DFT results

BaTaAg [P21/m] was studied in r²SCAN, where its total magnetic moment equals 0.00 μB per formula unit.
Within r2SCAN+rVV10, NO2 [#164] is found to have a magnetic moment per formula unit of 0.00 μB.
Within r²SCAN, BaSO4 [#141] is found to have a total magnetic moment of 0.00 μB/formula unit.
MoVSnS6 [#156] was studied in r2SCAN+rVV10 (remark: another spin order may be lower), where its net magnetic moment equals 1.07 μB per formula unit.
Sn4HfMg4GeF30 [#1] was studied in r²SCAN, where its net moment equals 0.00 μB/formula unit.
Within HSE06, In2AlCu3Co6 [#12] (remark: another spin order may be lower) is found to have a magnetic moment of 10.06 μB per formula unit.
Si4BC4P [#156] was studied in r²SCAN, where its net magnetisation per formula unit equals 0.00 μB.
Nd3Pd3Bi4 [R3] was studied in r²SCAN (remark: 4f moments left out), where its total magnetic moment per formula unit equals 0.00 μB.
Pd11S2 [#115] was studied in r²SCAN (remark: the magnetic order is undecided), where its total magnetic moment equals 1.31 μB/formula unit.
Within r2SCAN+U, CoGdCsO3 [#63] is found to have a net magnetic moment of 4.00 μB per formula unit.
Within r²SCAN, La4O4S3 [#38] is found to have a total magnetic moment of 0.00 μB per formula unit.
LiFeO3 [Fddd] was studied in r2SCAN+U, where its total spin moment equals 0.00 μB per formula unit.
NpUB4 [#191] was studied in r²SCAN (remark: the magnetic order is undecided), where its net magnetic moment equals 1.31 μB/formula unit.
Heusler InAg2Gd was studied in r²SCAN (remark: other calculations of this phase find no net moment), where its net moment equals 7.22 μB/formula unit.
Within r²SCAN, Mg2Li4SiSe2 [#164] is found to have a total spin moment of 0.00 μB per formula unit.
Mn3Fe [P4/mmm] was studied in r²SCAN, where its magnetic moment equals 5.0 μB per formula unit.